Calculated properties

formula & symmetry & system & method & remark & result \\
\hline
Cu2O(110) (Pn-3m) on GeO2(110) (P4_2/mnm), coincidence cell 2 & - & - & r2SCAN+rVV10 with HSE06 band edges & - & valence offset (film less substrate) 3.47 eV; conduction offset (film less substrate) 1.67 eV \\
silicon calcium oxide glass (Ca/(Si+Ca) = 0.38) & - & - & r2SCAN+rVV10 & a learned potential made the glass & mean Born charge (Ca) 2.35 e; mean Born charge (O) -1.73 e; mean Born charge (Si) 3.08 e \\
Zn2InPN4 & Pmn2_1 & - & r²SCAN & - & bulk modulus 180 GPa \\
Cu12ZrV4Se16 & I-43m & double counting: fixed, bands: r2scan, kelvin: 600 & r2SCAN+DMFT at 600 K with a fixed double counting, paramagnetic & - & paramagnet's gap by DMFT 0.0 eV; paramagnet's largest lasting local moment along one axis by DMFT 1.04 μB; largest instantaneous local moment along one axis by DMFT 1.97 μB \\
Na3YO3 & Pm-3m & - & PET-OMAD-S (machine-learned potential) & - & lowest optical phonon at the zone centre (negative if imaginary) 132.2 cm⁻¹; mean lattice thermal conductivity at 300 K 8.890 W/(m K); mean lattice thermal conductivity at 300 K with a single isotope of each element 8.892 W/(m K) \\
Ru2Si & C2/m & - & r²SCAN & metallic, and in good metals electrons carry most of the heat & bulk over shear modulus 1.94; longitudinal sound speed 6.99 km/s; transverse sound speed 3.86 km/s; mean sound speed 4.30 km/s; Debye temperature 546 K; minimum lattice thermal conductivity 1.5 W/(m K) \\
CoCO3 & R-3c & - & optB88-vdW & - & calculated least direct gap 0.61 eV \\
Ga2AlBAs4 & Cm & (010) slab, 7.7 Å slab & HISS & - & calculated smallest direct gap 2.071 eV \\
ZnGaAsS & R3m & - & HSE06 & - & calculated band gap 1.94 eV \\
ScCoIn & Cmcm & - & r²SCAN & - & colour CIELAB (L*) 73; colour CIELAB (a*) -1; colour CIELAB (b*) -1; colour CIELAB (C*) 2 \\
GaCrRuO6 & P4_2nm & - & HSE06 & - & sizes of the largest moments within atomic spheres (Cr) 1.74 μB; sizes of the largest moments within atomic spheres (Ru) 1.60 μB; sizes of the largest moments within atomic spheres (O) 0.13 μB \\
m-ZrO2 & - & chlorine substituting for oxygen & PBE0 & - & transition level above valence band (+1/0) 5.26 eV; transition level above valence band (0/-1) 5.52 eV \\
Ba2SrO3 & Immm & at 300 K & r²SCAN & - & lattice thermal conductivity within one 100 nm grain (a) 2.3 W/(m K); lattice thermal conductivity within one 100 nm grain (b) 1.9 W/(m K); lattice thermal conductivity within one 100 nm grain (c) 1.7 W/(m K) \\
CuPt2F12 & P-1 & - & r2SCAN+rVV10 & - & magnetic moment 0.20 μB per atom \\
Zr6RhZn & R-3 & - & r²SCAN & - & resistivity times mean free path along worst axis 14.4 ×10⁻¹⁶ Ω m² \\
RaLa2Cr2O7 & I4/mmm & - & r2SCAN+U & - & energy above hull 0.0 meV/atom; density 7.45 g/cm³; formation energy with spin-orbit coupling -3.110 eV/atom \\
Cu8Al & I4/mmm & - & GGA-PBEsol & - & elastic constant C33 197.0 GPa; elastic constant C44 92.11 GPa; Poisson's ratio (Hill average) 0.343; longitudinal speed of sound in a polycrystal 5.268 km/s; transverse speed of sound in a polycrystal 2.575 km/s; elastic Debye temperature 380.2 K \\
MgPd2As & - & (001) film, about 8 Å thick (on the ordered crystal's own axes), with In for the outermost Mg & HSE06 & - & work function 4.69 eV \\
VCrIrPt & Pmmm & - & r²SCAN & - & unscreened plasma energy of free electrons 5.30 eV; least unscreened plasma energy over polarisations 4.85 eV; lowest plasmon 12.02 eV; sunlight absorbed by an opaque piece 39 %; daylight through a 10 nm film 11 %; width of hyperbolic range 0.00 eV \\
La2AuGa4Al3 & P-4m2 & - & r²SCAN & - & mean Bader charge (La) 1.45 e; mean Bader charge (Au) -1.21 e; mean Bader charge (Ga) -1.21 e; mean Bader charge (Al) 1.05 e \\
FeIr2Pt & P2/m & - & r²SCAN & - & states at Fermi level with spin-orbit coupling 0.75 per eV per atom; cohesive energy with spin-orbit coupling 5.76 eV/atom \\
RbK2I3 & P-3m1 & - & HSE06 & - & formation energy -1.70 eV per atom \\
PuRu2Si2 & Fmmm & +3.6% biaxial strain in the (001) plane, other dimensions held & GGA-PBEsol & not the ground state & magnetic moment 0.00 μB per atom \\
CuAl2Cr3Se8 & R3m & - & r²SCAN & - & magnetic moment 0.00 μB per atom \\
MgSO4 & Pnma & T = 600 K & r²SCAN & - & lattice thermal conductivity within one 100 nm grain (a) 2.2 W/(m K); lattice thermal conductivity within one 100 nm grain (b) 2.6 W/(m K); lattice thermal conductivity within one 100 nm grain (c) 2.4 W/(m K) \\
Sc2PdCu & P4/mmm & (001) slab, terminated by half a plane of Pd, with Sc beneath & r²SCAN & - & surface energy 1.62 J/m² \\
C18H13BrSe & P-1 & - & r2SCAN+rVV10 & - & field gradient Vzz (Se) -57.9 ×10²¹ V/m²; field gradient's asymmetry (Se) 0.57; field gradient Vzz (Br) 73.3 ×10²¹ V/m²; field gradient's asymmetry (Br) 0.08; quadrupole coupling size (Br) 547 MHz; highest NQR line (Br) 274 MHz \\
Ca2Ga2GeO7 & P2_1 & - & r²SCAN & - & energy above hull 23 meV/atom; cohesive energy 5.29 eV/atom; density 4.16 g/cm³ \\
Ba4OCl6 & P63mc & holes & HSE06 + spin-orbit coupling & The holes are so heavy that they may hop rather than move in bands, which the calculation assumes & Seebeck coefficient at 600 K (doping 1e+18 per cm³) 789 μV/K; Seebeck coefficient at 600 K (doping 1e+19 per cm³) 591 μV/K; Seebeck coefficient at 600 K (doping 1e+20 per cm³) 392 μV/K; Seebeck coefficient at 600 K (doping 1e+21 per cm³) 192 μV/K \\
BaRh4B & P6/mmm & - & r²SCAN & - & colour CIELAB (L*) 82; colour CIELAB (a*) 1; colour CIELAB (b*) 2; colour CIELAB (C*) 3 \\
orthorhombic Ca2Sn & - & hole carriers & HSE06 + spin-orbit coupling & - & highest power factor over relaxation time (300 K) 3.8 ×10¹⁰ W/(m K² s); highest power factor over relaxation time (600 K) 9.4 ×10¹⁰ W/(m K² s); highest power factor over relaxation time (900 K) 14 ×10¹⁰ W/(m K² s) \\
BaCrN2 & Cmce & - & r²SCAN & - & elastic constant (C11) 195 GPa; elastic constant (C12) 46.0 GPa; elastic constant (C13) 56.1 GPa; elastic constant (C22) 121 GPa; elastic constant (C23) 61.5 GPa; elastic constant (C33) 181 GPa \\